First-principles data

SmRu$_{2}$Ge$_{2}$ [I4/mmm, No. 139]
functional: PBEsol+DMFT
γ: 6.115 mJ/(mol K²)

VCuSi$_{2}$ [P4/nmm, No. 129]
functional: PET-MAD, harmonic, at constant volume, on a structure that the potential relaxed and DFT didn't
MLIP harmonic C$_{V}$(298 K): 86.4 J/(mol K)

VPd$_{3}$ [P6$_{3}$/mmc, No. 194]
functional: PBEsol+DMFT
γ: 30.448 mJ/(mol K²)

CoPt [Pnma, No. 62]
functional: PBEsol+DMFT
γ: 37.72 mJ/(mol K²)

a-Se-Ge-Te-P (30 at.% Ge, 18 at.% Te and 10 at.% P, balance Se)
functional: r2SCAN+rVV10
remark: a learned potential made the glass
lattice vibrational entropy at room temperature: 4.82 k_B per atom
zero point energy E$_{ZP}$: 28.2 meV per atom

WC-type ZrSe [P-6m2, No. 187]
functional: r2SCAN meta-GGA
lowest optical-branch frequency at the BZ center (negative for an imaginary mode): 227.8 cm-1
isotropically averaged linear thermal expansion coefficient (TEC) at room temperature: 7.940 ppm/°C
Grüneisen coefficient at a temperature of 300 K: 1.536
constant-pressure heat capacity (Cp) at room temperature: 47.32 J/(mol K)
absolute entropy at 298.15 K: 59.96 J/(mol K)

Ti$_{3}$Ta$_{3}$B$_{4}$ [Amm2, No. 38]
functional: r2SCAN meta-GGA
distance to the convex hull: 27 meV per atom
cohesive energy E$_{c}$: 6.97 eV/atom
density of states at the Fermi level: 0.78 per eV per atom
bare linear specific-heat coefficient γ$_{b}$: 18.3 mJ/(mol K²)
mass density: 10.05 g cm⁻³
energy of formation including the spin-orbit interaction: -0.705 eV/atom

strontium disulfide (SrS$_{2}$) [I4/mcm, No. 140]
functional: DFT (PBEsol)
lowest optical-branch frequency at the BZ center (negative for an imaginary mode): 49.94 cm-1
isotropically averaged linear thermal expansion coefficient (TEC) at room temperature: 14.19 ppm/°C
linear thermal expansion coefficient perpendicular to the c axis at room temperature: 10.61 ppm/°C
linear expansion coefficient α$_{∥c}$ at room temperature: 21.34 ppm/°C
Grüneisen coefficient at a temperature of 300 K: 1.395
constant-pressure heat capacity (Cp) at room temperature: 70.23 J/(mol K)

SrRuCuGe$_{2}$ [I-4m2, No. 119]
functional: r2SCAN meta-GGA
distance to the convex hull: 81 meV per atom
cohesive energy E$_{c}$: 4.34 eV/atom
density of states at the Fermi level: 0.63 per eV per atom
bare linear specific-heat coefficient γ$_{b}$: 7.45 mJ/(mol K²)
mass density: 6.94 g cm⁻³

YV$_{2}$Ru$_{2}$ [I4/mmm, No. 139]
functional: r2SCAN meta-GGA
distance to the convex hull: 74 meV per atom
cohesive energy E$_{c}$: 5.50 eV/atom
density of states at the Fermi level: 0.72 per eV per atom
bare linear specific-heat coefficient γ$_{b}$: 8.50 mJ/(mol K²)
mass density: 7.42 g cm⁻³

CuAl$_{3}$As$_{2}$Se$_{2}$ [P-4m2, No. 115]
functional: r2SCAN meta-GGA
C$_{v}$(50 K): 49.6 J/(mol K)
C$_{v}$(100 K): 104.8 J/(mol K)
C$_{v}$(200 K): 160.0 J/(mol K)
C$_{v}$(298 K): 179.2 J/(mol K)
C$_{v}$(600 K): 194.4 J/(mol K)
C$_{v}$(1000 K): 197.6 J/(mol K)

EuPtGe$_{3}$ [I4mm, No. 107]
functional: r2SCAN meta-GGA
distance to the convex hull: 0.0 meV per atom
cohesive energy E$_{c}$: 4.59 eV/atom
density of states at the Fermi level: 0.38 per eV per atom
bare linear specific-heat coefficient γ$_{b}$: 4.55 mJ/(mol K²)
mass density: 9.33 g cm⁻³
energy of formation including the spin-orbit interaction: -0.688 eV/atom

Y2V4Al3C3 [C2/c]
functional: r2SCAN meta-GGA
distance to the convex hull: 1 meV per atom
cohesive energy E$_{c}$: 5.65 eV/atom
density of states at the Fermi level: 0.65 per eV per atom
bare linear specific-heat coefficient γ$_{b}$: 18.5 mJ/(mol K²)
mass density: 4.84 g cm⁻³

LaRh2GeBi [P4/nmm]
functional: r2SCAN meta-GGA
distance to the convex hull: 92 meV per atom
cohesive energy E$_{c}$: 4.95 eV/atom
density of states at the Fermi level: 0.53 per eV per atom
bare linear specific-heat coefficient γ$_{b}$: 6.25 mJ/(mol K²)
mass density: 9.89 g cm⁻³
energy of formation including the spin-orbit interaction: -0.729 eV/atom

Ba$_{5}$Y$_{8}$Mn$_{4}$O$_{21}$ [I4/m, No. 87]
functional: r2SCAN+U
vibrational entropy at 50 K: 68 J/(mol K)
vibrational entropy at 100 K: 247 J/(mol K)
vibrational entropy at 200 K: 619 J/(mol K)
vibrational entropy at 298 K: 920 J/(mol K)
vibrational entropy at 600 K: 1520 J/(mol K)
vibrational entropy at 1000 K: 1991 J/(mol K)

Hf$_{3}$Ru$_{2}$ [P4/mmm, No. 123]
functional: r2SCAN meta-GGA
distance to the convex hull: 24 meV per atom
cohesive energy E$_{c}$: 7.00 eV/atom
density of states at the Fermi level: 0.47 per eV per atom
bare linear specific-heat coefficient γ$_{b}$: 5.50 mJ/(mol K²)
mass density: 13.7 g cm⁻³
energy of formation including the spin-orbit interaction: -0.676 eV/atom

Mg$_{16}$TiAl$_{12}$ [I-43m, No. 217]
functional: r2SCAN meta-GGA
distance to the convex hull: 49 meV per atom
cohesive energy E$_{c}$: 2.62 eV/atom
density of states at the Fermi level: 0.46 per eV per atom
bare linear specific-heat coefficient γ$_{b}$: 31.3 mJ/(mol K²)
mass density: 2.25 g cm⁻³

V$_{4}$ZnC$_{2}$P [P-6m2, No. 187]
functional: PBEsol+DMFT
γ: 9.416 mJ/(mol K²)

Sc$_{3}$Ni$_{6}$In$_{2}$ [Im-3m, No. 229]
functional: r2SCAN meta-GGA
distance to the convex hull: 78 meV per atom
cohesive energy E$_{c}$: 4.47 eV/atom
density of states at the Fermi level: 0.59 per eV per atom
bare linear specific-heat coefficient γ$_{b}$: 15.2 mJ/(mol K²)
mass density: 6.94 g cm⁻³

Ta$_{14}$Ni [P4$_{2}$/mnm, No. 136]
functional: r2SCAN meta-GGA
distance to the convex hull: 40 meV per atom
cohesive energy E$_{c}$: 7.75 eV/atom
density of states at the Fermi level: 0.83 per eV per atom
bare linear specific-heat coefficient γ$_{b}$: 29.4 mJ/(mol K²)
mass density: 16.07 g cm⁻³
energy of formation including the spin-orbit interaction: -0.022 eV/atom

chromium monosilicide (CrSi) [P2$_{1}$3, No. 198]
functional: PBEsol+DMFT
γ: 9.074 mJ/(mol K²)

Ca$_{2}$Hf$_{7}$O$_{16}$ [R-3, No. 148]
functional: r2SCAN, quasi-harmonic to first order, at constant pressure, with the electrons' part, if any
constant-pressure heat capacity C$_{p}$ at room temperature computed with the r2SCAN functional: 490 J/(mol K)

Sr$_{4}$MgIn$_{3}$ [R-3m, No. 166]
functional: r2SCAN meta-GGA
distance to the convex hull: 29 meV per atom
cohesive energy E$_{c}$: 2.44 eV/atom
density of states at the Fermi level: 0.49 per eV per atom
bare linear specific-heat coefficient γ$_{b}$: 9.28 mJ/(mol K²)
mass density: 4.39 g cm⁻³

Zr$_{2}$AuIn [P4/mmm, No. 123]
functional: r2SCAN meta-GGA
distance to the convex hull: 52 meV per atom
cohesive energy E$_{c}$: 4.77 eV/atom
density of states at the Fermi level: 0.95 per eV per atom
bare linear specific-heat coefficient γ$_{b}$: 9.00 mJ/(mol K²)
mass density: 10 g cm⁻³
energy of formation including the spin-orbit interaction: -0.489 eV/atom